Zr2CCl2 (P-3m1); r²SCAN; unit cell volume (Z = 1): 95.00 Å³
rock-salt beryllium oxide; LDA; unit cell volume (Z = 4): 45.79 Å³
La6Al11NbO28 (C2); r²SCAN; unit cell volume (Z = 2): 1144 Å³
TiNb3 (Fm-3m); PBE; unit cell volume (Z = 4): 285.6 Å³
In4PAsSb2 (C2); PET-OMat-S (machine-learned potential); unit cell volume: 1027 Å³; number of atoms in the cell: 32
SnSi4Ge4C (P1); PBE0; unit cell volume: 198.7 Å³; number of formula units Z: 1
LuAgTeSe (P2/m); SCAN+rVV10; unit cell volume (Z = 2): 201.7 Å³
BaLaNO (R3m); PBEsol; unit cell volume (hexagonal axes): 232.3 Å³; number of formula units Z: 3; volume per atom: 19.36 Å³
B2 cesium chloride; LAK; unit cell volume (2 atoms): 70.66 Å³
ErMgGa (P-62m); r²SCAN; unit cell volume (Z = 3): 195.8 Å³
Cd2Zn3STe4 (R3m); PET-MAD-S 1.6 (machine-learned potential); unit cell volume (hexagonal axes): 874.6 Å³; number of formula units Z: 3; volume per atom: 29.15 Å³
KS8 (I4/mmm); HISS; unit cell volume (Z = 2): 558.3 Å³
MgIr2Ge2 (P4/nmm); r²SCAN; unit cell volume (10 atoms): 169.8 Å³; volume per atom: 16.98 Å³
CoCuAs (F-43m); PET-OMat-S (machine-learned potential); unit cell volume (12 atoms): 169.9 Å³
PbGeCTe (P3m1); rev-vdW-DF2; unit cell volume: 86.78 Å³; number of formula units Z: 1; volume per atom: 21.70 Å³
Ir7Fe2 (P-31m); PBEsol (remark: not the ground state); unit cell volume: 121.0 Å³; number of atoms in the cell: 9
TaMnCoAl (F-43m); PET-OMat-S (machine-learned potential); unit cell volume: 209.2 Å³; number of formula units Z: 4
IrAl (P3m1); MACE-MPA-0 (machine-learned potential); unit cell volume (Z = 4): 115.4 Å³
Y20InSi11 (Amm2); r²SCAN; unit cell volume (64 atoms): 1610 Å³; volume per atom: 25.15 Å³
CuGa3O5 (P-6m2); r²SCAN; unit cell volume: 96.12 Å³; number of formula units Z: 1; volume per atom: 10.68 Å³
ThCoGa4 (Cmcm); AM05; unit cell volume: 412.8 Å³; number of atoms in the cell: 24
TaNiPt2 (I4/mmm); r²SCAN; unit cell volume (Z = 2): 115.8 Å³
Lu3Cu3Sb4 (I-43d); r2SCAN+rVV10; unit cell volume: 830.0 Å³; number of atoms in the cell: 40
NbWTe5 (P2_1/m); rev-vdW-DF2; unit cell volume: 377.5 Å³; number of atoms in the cell: 14